Computed values

1. monoclinic InGaAlS₃ (space group Cm): PET-OMat-S+D3(BJ) (machine-learned potential) unit-cell volume 550.0 Å³, number of formula units Z 4
2. monoclinic PdNi₃Ge₂Si₂ (space group Pm): MACE-MPA-0 (machine-learned potential) cell volume V 108.4 Å³, number of formula units Z 1, volume per atom 13.54 Å³
3. RaSnCl3F3 (space group P1): r2SCAN+SOC unit cell volume (Z = 1) 196.0 Å³, volume per atom 24.50 Å³
4. tetragonal BaGaO₂F (space group P4/mmm): r2SCAN+rVV10 unit cell volume 63.90 Å³, number of formula units Z 1
5. monoclinic Ga₂TeSSe (space group Cc): DFT-r2SCAN unit cell volume (20 atoms) 580.2 Å³, volume per atom 29.01 Å³
6. B2 cesium iodide: rev-vdW-DF2 unit cell volume (Z = 1) 93.42 Å³, volume per atom 46.71 Å³
7. rhombohedral SrBi₂SnO₆ (space group R3): DFT-PBEsol unit-cell volume (hexagonal axes, 30 atoms) 463.5 Å³, volume per atom 15.45 Å³
8. Pt3Te2 (space group R32): DFT (LDA) unit cell volume (hexagonal axes) 308.8 Å³, number of atoms in the cell 15
9. GaGeSb (space group P-3m1): optPBE-vdW cell volume (Z = 2) 171.1 Å³
10. monoclinic BaCa₂MgCl₈ (space group P2/m): r2SCAN+rVV10 conventional cell volume 334.3 Å³, number of formula units Z 1
11. monoclinic CaLa₃Co₂O₈ (space group Cm): r2SCAN+U volume of the unit cell (Z = 2) 370.2 Å³, volume per atom 13.22 Å³
12. tetragonal NaCa₂ScO₄ (space group I4/mmm): DFT-r2SCAN conventional cell volume 202.1 Å³, number of atoms in the cell 16
13. ScAlN2 (space group P3m1): DFT-PBE cell volume V (4 atoms) 50.46 Å³
14. tetragonal Na₆AsPS₈ (space group P-4): PET-OMat-S+D3(BJ) (machine-learned potential) unit cell volume 329.2 Å³, number of formula units Z 1
15. tetragonal PbGaSbO₆ (space group P4₂nm): DFT-r2SCAN unit-cell volume (Z = 2) 212.0 Å³
16. C15 LaPt₂ (space group Fd-3m): PET-OMATPES (a learned potential that was trained on r2SCAN), at its own relaxed structure and not DFT's cell volume 478.6 Å³, number of atoms in the cell 24
17. tetragonal RuCo₂Al₃ (space group P4/mmm): LAK unit cell volume (6 atoms) 73.90 Å³
18. orthorhombic LiInSiSe₄ (space group P222₁): r2SCAN+rVV10 unit cell volume (14 atoms) 362.9 Å³, volume per atom 25.92 Å³
19. monoclinic Sr₄PSbICl (space group P2/m): TM unit cell volume (Z = 1) 277.4 Å³
20. tetragonal HfNbO₄ (space group I4₁md): DFT-HSE06 cell volume 291.8 Å³, number of atoms in the cell 24
21. La2Pt4InPb3 (space group P-4m2): DFT-r2SCAN volume of the unit cell (Z = 1) 241.1 Å³
22. monoclinic ZrNb₂Si₃Ge₃ (space group C2): DFT-r2SCAN unit cell volume 287.3 Å³, number of formula units Z 2, volume per atom 15.96 Å³
23. hexagonal Zr₁₀Al₃P₃ (space group P-62m): DFT-PBE volume of the conventional unit cell 312.2 Å³, number of atoms in the cell 16
24. triclinic La₂Fe₂SiGe₃ (space group P-1): DFT-PBEsol cell volume V 295.5 Å³, number of formula units Z 2